First-principles data

r2SCAN run on CaNi3Ga2 (P6/mmm, no. 191) finished: Drude plasma frequency = 4.9 eV, r.m.s. band velocity at the Fermi level = 0.69 ×10⁶ m/s, D(E_F) including both spins = 0.29 per eV per atom, λ = 0.23, transport e-ph coupling strength (λ_tr) = 0.25, median phonon energy weighted by α_tr²F(ω)/ω = 14 meV
PBEsol + SOC run on ZrOs (Pm-3m) finished: Drude plasma frequency = 4.9 eV, r.m.s. band velocity at the Fermi level = 0.86 ×10⁶ m/s, D(E_F) including both spins = 0.21 per eV per atom, λ = 0.13, transport e-ph coupling strength (λ_tr) = 0.12, median phonon energy weighted by α_tr²F(ω)/ω = 20 meV